DFT results

Within r2SCAN meta-GGA, NpB2 (neptunium diboride) (space group #191) is found to have a reflectivity at 450 nm of 55 %, a reflectivity at 550 nm of 55 %, a reflectivity at 633 nm of 59 % and a reflectivity at 650 nm of 58 %.

Sr4Au2In5 (space group #10) was studied in r2SCAN meta-GGA, where its reflectivity at 450 nm equals 47 %, its reflectivity at 550 nm equals 61 %, its reflectivity at 633 nm equals 67 % and its reflectivity at 650 nm equals 68 %.

HfNiRhAu (space group #47) was studied in r2SCAN meta-GGA, where its reflectivity at 450 nm equals 60 %, its reflectivity at 550 nm equals 60 %, its reflectivity at 633 nm equals 59 % and its reflectivity at 650 nm equals 60 %.

NiSbF (space group #59) was studied in r2SCAN meta-GGA, where its reflectivity at 450 nm equals 47 %, its reflectivity at 550 nm equals 49 %, its reflectivity at 633 nm equals 49 % and its reflectivity at 650 nm equals 50 %.

Mg5Pt6Ge (space group #65) was studied in r2SCAN meta-GGA, where its reflectivity at 450 nm equals 55 %, its reflectivity at 550 nm equals 53 %, its reflectivity at 633 nm equals 60 % and its reflectivity at 650 nm equals 61 %.

Within r2SCAN meta-GGA, Ba2Ir2Ge2B (space group C2/m) is found to have a reflectivity at 450 nm of 39 %, a reflectivity at 550 nm of 34 %, a reflectivity at 633 nm of 38 % and a reflectivity at 650 nm of 38 %.

Within r2SCAN meta-GGA, MgZr4InN2 (space group #187) is found to have a reflectivity at 450 nm of 49 %, a reflectivity at 550 nm of 51 %, a reflectivity at 633 nm of 50 % and a reflectivity at 650 nm of 50 %.

NiRh5Ga6 (space group #12) was studied in r2SCAN meta-GGA, where its reflectivity at 450 nm equals 47 %, its reflectivity at 550 nm equals 45 %, its reflectivity at 633 nm equals 47 % and its reflectivity at 650 nm equals 48 %.

Mg5Ni2Ga12 (space group #65) was studied in r2SCAN meta-GGA, where its reflectivity at 450 nm equals 70 %, its reflectivity at 550 nm equals 72 %, its reflectivity at 633 nm equals 72 % and its reflectivity at 650 nm equals 71 %.

BaCaRh2In4 (space group #38) was studied in r2SCAN meta-GGA, where its reflectivity at 450 nm equals 46 %, its reflectivity at 550 nm equals 48 %, its reflectivity at 633 nm equals 52 % and its reflectivity at 650 nm equals 54 %.

Within r2SCAN meta-GGA, Sr2Pd4Ga3Al (space group P-4m2) is found to have a reflectivity at 450 nm of 57 %, a reflectivity at 550 nm of 70 %, a reflectivity at 633 nm of 72 % and a reflectivity at 650 nm of 73 %.

Within r2SCAN meta-GGA, BiIn2WO8 (space group #65) is found to have a reflectivity at 450 nm of 19 %, a reflectivity at 550 nm of 16 %, a reflectivity at 633 nm of 15 % and a reflectivity at 650 nm of 14 %.

Within r2SCAN meta-GGA, HfFeSi2 (space group Pnma) is found to have a reflectivity at 450 nm of 49 %, a reflectivity at 550 nm of 55 %, a reflectivity at 633 nm of 57 % and a reflectivity at 650 nm of 57 %.

Within r2SCAN meta-GGA, Sr4AgAuN (space group Cmcm) is found to have a reflectivity at 450 nm of 31 %, a reflectivity at 550 nm of 35 %, a reflectivity at 633 nm of 33 % and a reflectivity at 650 nm of 35 %.

ErAs (space group Fm-3m) was studied in r2SCAN meta-GGA, where its reflectivity at 450 nm equals 35 %, its reflectivity at 550 nm equals 36 %, its reflectivity at 633 nm equals 38 % and its reflectivity at 650 nm equals 38 %.

PdCu3Zn4 (space group #123) was studied in r2SCAN meta-GGA, where its reflectivity at 450 nm equals 29 %, its reflectivity at 550 nm equals 88 %, its reflectivity at 633 nm equals 93 % and its reflectivity at 650 nm equals 94 %.

Within r2SCAN meta-GGA, Ti3Nb2C4 (space group C2/m) is found to have a reflectivity at 450 nm of 47 %, a reflectivity at 550 nm of 51 %, a reflectivity at 633 nm of 50 % and a reflectivity at 650 nm of 50 %.

YAgZnIn (space group #216) was studied in r2SCAN meta-GGA, where its reflectivity at 450 nm equals 55 %, its reflectivity at 550 nm equals 61 %, its reflectivity at 633 nm equals 68 % and its reflectivity at 650 nm equals 67 %.

Mg3Ga3Sn (space group Cmmm) was studied in r2SCAN meta-GGA, where its reflectivity at 450 nm equals 64 %, its reflectivity at 550 nm equals 76 %, its reflectivity at 633 nm equals 82 % and its reflectivity at 650 nm equals 82 %.

Within r2SCAN meta-GGA, LaIr2GaSi (space group I4mm) is found to have a reflectivity at 450 nm of 42 %, a reflectivity at 550 nm of 45 %, a reflectivity at 633 nm of 48 % and a reflectivity at 650 nm of 48 %.

Within r2SCAN meta-GGA, La2Rh4Sn3 (space group #64) is found to have a reflectivity at 450 nm of 46 %, a reflectivity at 550 nm of 51 %, a reflectivity at 633 nm of 52 % and a reflectivity at 650 nm of 52 %.

VCo3In2 (space group #123) was studied in r2SCAN meta-GGA, where its reflectivity at 450 nm equals 55 %, its reflectivity at 550 nm equals 54 %, its reflectivity at 633 nm equals 52 % and its reflectivity at 650 nm equals 53 %.

Within r2SCAN meta-GGA, ScMgPd (space group #63) is found to have a reflectivity at 450 nm of 43 %, a reflectivity at 550 nm of 49 %, a reflectivity at 633 nm of 53 % and a reflectivity at 650 nm of 55 %.

BaAgSb2 (space group P4/nmm) was studied in r2SCAN+rVV10, where its reflectivity at 450 nm equals 29 %, its reflectivity at 550 nm equals 24 %, its reflectivity at 633 nm equals 53 % and its reflectivity at 650 nm equals 58 %.

Within r2SCAN meta-GGA, BaPdCu (space group #187) is found to have a reflectivity at 450 nm of 46 %, a reflectivity at 550 nm of 44 %, a reflectivity at 633 nm of 41 % and a reflectivity at 650 nm of 41 %.

Nb5As4 (space group #87) was studied in r2SCAN meta-GGA, where its reflectivity at 450 nm equals 46 %, its reflectivity at 550 nm equals 47 %, its reflectivity at 633 nm equals 51 % and its reflectivity at 650 nm equals 52 %.

Within r2SCAN+rVV10, La6P2Se3S (space group #12) is found to have a reflectivity at 450 nm of 24 %, a reflectivity at 550 nm of 15 %, a reflectivity at 633 nm of 7 % and a reflectivity at 650 nm of 7 %.

Within r2SCAN meta-GGA, ScPd2Cd (space group Fm-3m) is found to have a reflectivity at 450 nm of 38 %, a reflectivity at 550 nm of 36 %, a reflectivity at 633 nm of 38 % and a reflectivity at 650 nm of 40 %.

Within r2SCAN meta-GGA, Mg8Pt2Ge (space group #71) is found to have a reflectivity at 450 nm of 58 %, a reflectivity at 550 nm of 55 %, a reflectivity at 633 nm of 56 % and a reflectivity at 650 nm of 58 %.

Bi2Sb2Te3 (space group #166) was studied in r2SCAN+rVV10, where its reflectivity at 450 nm equals 75 %, its reflectivity at 550 nm equals 73 %, its reflectivity at 633 nm equals 73 % and its reflectivity at 650 nm equals 73 %.

Au7Zn2Ga2 (space group #12) was studied in r2SCAN meta-GGA, where its reflectivity at 450 nm equals 63 %, its reflectivity at 550 nm equals 67 %, its reflectivity at 633 nm equals 70 % and its reflectivity at 650 nm equals 70 %.

Within r2SCAN meta-GGA, ZrTiSnC (space group #186) is found to have a reflectivity at 450 nm of 49 %, a reflectivity at 550 nm of 47 %, a reflectivity at 633 nm of 48 % and a reflectivity at 650 nm of 48 %.